Simulation summary

According to r²SCAN+U, orthorhombic AlMnFrF6 (Imma) has a mean Mn spin moment together with the spin it induces in its surroundings of 5 μB.